Simulation summary

Formula  Symmetry  Case  Functional  Remark  Result  experiment
orthorhombic scandium zirconium nitride (Sc₅ZrN₄)  F222  (013) surface plane  r2SCAN+rVV10  -  specific surface energy 1.62 J/m^2  -
monoclinic BrClP₂Sr₄  P2/m  -  DFT-LDA  -  mean high-frequency relative permittivity 5.678; orientationally averaged refractive index in the long-wavelength limit 2.383  -
monoclinic hafnium titanate  P2/c  -  r²SCAN  -  5d orbital population per Hf atom (occupied states) 1.6; occupied Hf 5d band center relative to the valence band maximum -3.40 eV; 3d orbital population per Ti atom (occupied states) 1.9; occupied Ti 3d band center relative to the valence band maximum -3.15 eV; 2p orbital population per O atom (occupied states) 4.9; occupied O 2p band center relative to the valence band maximum -2.39 eV  -
tetragonal tantalum vanadium oxide (TaV₂O₆)  P4₂/mnm  -  r²SCAN  -  calculated bandgap energy 0.00 eV  -
monoclinic nickel scandium selenide (NiSc₆Se₅)  C2/m  -  r²SCAN  -  imaginary part of the interband dielectric function at 0.5 eV 25; imaginary part of the interband dielectric function at 0.75 eV 18; imaginary part of the interband dielectric function at 1 eV 17; imaginary part of the interband dielectric function at 1.25 eV 15; imaginary part of the interband dielectric function at 1.5 eV 11; imaginary part of the interband dielectric function at 2 eV 6.3  -
scheelite calcium wolframate  -  shear strain of +0.75% between the [001] and [110] directions  GGA-PBEsol  -  lowest zone-center optical phonon frequency (negative if imaginary) 76.60 cm⁻¹; mean high-frequency relative permittivity 3.930; orientationally averaged refractive index in the long-wavelength limit 1.982  unstrained CaWO4 (scheelite, I41/a): electronic permittivity = 3.65 (in the basal plane), refractive index = 1.918 (at 589 nm)
monoclinic AsLaO₃ (111̄) surface  P2₁/m  O termination above AsO, from the bulk band edges  HSE  -  surface electron affinity 2.09 eV  -
HfZrO4  P-1  interstitial Hf, in the growth that favours it most  r2SCAN with HSE06 band edges  further charges may be stable  defect formation energy at mid-gap 0.51 eV  -
rhombohedral Sc-Ru-Pt-Sn compound Sc₄Ru₂PtSn  R3̄m  -  r²SCAN  -  average volume of scandium atoms by Bader partitioning 10.4 Å3; average volume of ruthenium atoms by Bader partitioning 24.6 Å3; average volume of platinum atoms by Bader partitioning 26.3 Å3; average volume of tin atoms by Bader partitioning 26.1 Å3  -
orthorhombic yttrium boride (YB)  Pnma  (101) surface plane, 2 Y termination above Y  r²SCAN  -  isotropic part of the surface stress tensor (positive for tension) 2.0 N/m  -
Mo₂N (001) (anti-anatase structure) covered by AgMg (110)  -  -  r2SCAN+rVV10  -  vertical distance across the interface 2.32 Å  -
Ag2AuIn  P4/mmm  -  r²SCAN  -  DOS near EF (about ±0.4 eV) 0.287 states/eV per atom; highest zone-center phonon frequency of the computed cell 155.9 cm⁻¹  -
Sc4Pd2NiZn  R-3m  neutral Pd vacancy, 32-atom cell, from the pure elements  GGA-PBEsol  -  ΔEf 2.27 eV  -
CsGaP  P42/mcm  -  HSEsol  -  magnetic moment 0.00 μB/atom  -
tetragonal neptunium ruthenium silicide (NpRu₂Si₂)  I4/mmm  -  r²SCAN  -  Drude plasma energy ħΩ_p 3.48 eV; RMS Fermi velocity 3.85 ×10⁵ m/s; product of resistivity and mean free path 17.2 ×10⁻¹⁶ Ω m²; lowest free-carrier plasma energy 2.78 eV; largest principal plasma frequency 4.57 eV; ρ0λ along the best axis 10.6 ×10⁻¹⁶ Ω m²  -
monoclinic C₄H₈N₂OS  P2₁/c  -  r2SCAN+rVV10  -  hole effective mass along [010] 11 m_0; effective hole mass along the crystallographic c axis 12 m_0  -